{"compound": "YCoGe", "space_group": "Pnma", "method": "r²SCAN", "cell volume (Z = 4) [Å³]": 214.3}
{"compound": "SrCaBiTaO6", "space_group": "P2_1", "method": "r²SCAN", "cell volume [Å³]": 285.4, "number of atoms in the cell": 20}
{"compound": "Cu2CdGeS4", "space_group": "I-42m", "method": "r²SCAN", "cell volume (Z = 2) [Å³]": 316.3}
{"compound": "TaSTe", "space_group": "P-6m2", "method": "r2SCAN+rVV10", "cell volume (6 atoms) [Å³]": 138.6}
{"compound": "Ga2AlAsBi2", "space_group": "P3m1", "method": "PBEsol", "cell volume [Å³]": 172.4, "number of formula units Z": 1}
{"compound": "CuAg2Sn", "space_group": "Fm-3m", "method": "PBE", "cell volume (16 atoms) [Å³]": 289.7}
{"compound": "CsCl-type YCu", "method": "PBE", "cell volume (2 atoms) [Å³]": 42.45, "volume per atom [Å³]": 21.23}
{"compound": "ordered ZrSn0.5Ge0.5O4", "space_group": "Cmm2", "method": "LDA", "cell volume (24 atoms) [Å³]": 273.4, "volume per atom [Å³]": 11.39}
{"compound": "HfVInN", "space_group": "P-3m1", "method": "mBEEF", "cell volume (8 atoms) [Å³]": 118.3}
{"compound": "RuCo2Al3", "space_group": "P4/mmm", "method": "PBEsol", "cell volume (6 atoms) [Å³]": 71.78, "volume per atom [Å³]": 11.96}
{"compound": "HfSn3O8", "space_group": "P-4m2", "method": "rMS-RPBEl", "cell volume [Å³]": 169.3, "number of atoms in the cell": 12}
{"compound": "RbLiBi2O6", "space_group": "R3", "method": "r²SCAN", "cell volume (hexagonal axes) [Å³]": 545.4, "number of formula units Z": 3}
{"compound": "MgTiIr2", "space_group": "P4/mmm", "method": "r²SCAN", "cell volume (Z = 1) [Å³]": 59.08}
{"compound": "Y2OsAgC", "space_group": "P4/mmm", "method": "MACE-MPA-0 (machine-learned potential)", "cell volume (Z = 1) [Å³]": 97.60}
{"compound": "hafnium monosilicide", "space_group": "Cmmm", "method": "PBE", "cell volume [Å³]": 71.17, "number of formula units Z": 2, "volume per atom [Å³]": 17.79}
{"compound": "BaNi2Sb4", "space_group": "I4/mmm", "method": "r²SCAN", "cell volume [Å³]": 387.8, "number of atoms in the cell": 14}
{"compound": "B1 yttrium monoantimonide", "method": "PBE", "cell volume (Z = 4) [Å³]": 237.6}
{"compound": "LiCrO(SO4)", "space_group": "C2/c", "method": "r2SCAN+U", "cell volume (Z = 4) [Å³]": 347.2}
{"compound": "ScCoP", "space_group": "Pnma", "method": "PBE", "cell volume [Å³]": 164.5, "number of atoms in the cell": 12}
{"compound": "Ba24IrO(BO2)(BO3)7P7", "space_group": "Cm", "method": "r²SCAN", "cell volume (128 atoms) [Å³]": 2888, "volume per atom [Å³]": 22.56}
{"compound": "La3H3I2ClBr3", "space_group": "Cm", "method": "r2SCAN+D3(BJ)", "cell volume [Å³]": 651.7, "number of atoms in the cell": 24}
{"compound": "ordered PdIn0.5Al0.5", "space_group": "P4/mmm", "method": "LDA", "cell volume [Å³]": 60.72, "number of atoms in the cell": 4}
{"compound": "O3-type sodium cobalt oxide", "method": "SevenNet-0 (machine-learned potential)", "cell volume (hexagonal axes, Z = 3) [Å³]": 115.2, "volume per atom [Å³]": 9.600}
{"compound": "Gd2Cu2In", "space_group": "P4/mbm", "method": "r²SCAN", "cell volume [Å³]": 216.0, "number of atoms in the cell": 10}
{"compound": "K2LaIn3B4SbN4", "space_group": "P3m1", "method": "r²SCAN", "cell volume (Z = 1) [Å³]": 363.4}
{"compound": "MnFeAgAl3", "space_group": "I4/mmm", "method": "SCAN+rVV10", "remark": "doubtful: the cell isn't fully relaxed", "cell volume (24 atoms) [Å³]": 334.5}
{"compound": "NiPdGe", "space_group": "P4/nmm", "method": "r²SCAN", "cell volume (Z = 2) [Å³]": 80.94}
{"compound": "Sr2MgO2ClBr", "space_group": "I4mm", "method": "r²SCAN", "cell volume [Å³]": 267.7, "number of formula units Z": 2}
{"compound": "Sr2Pd3Bi4", "space_group": "I4/mmm", "method": "r2SCAN+rVV10", "cell volume [Å³]": 950.0, "number of atoms in the cell": 36}
{"compound": "Rb3NbSe4", "space_group": "I-42m", "method": "PBEsol", "cell volume [Å³]": 727.9, "number of atoms in the cell": 16}
{"compound": "SrMg2Cu", "space_group": "R3m", "method": "SevenNet-l3i5 (machine-learned potential)", "cell volume (hexagonal axes) [Å³]": 327.0, "number of formula units Z": 3, "volume per atom [Å³]": 27.25}
{"compound": "mercury(I) fluoride", "space_group": "P6_3mc", "method": "rev-vdW-DF2", "cell volume (4 atoms) [Å³]": 70.90, "volume per atom [Å³]": 17.72}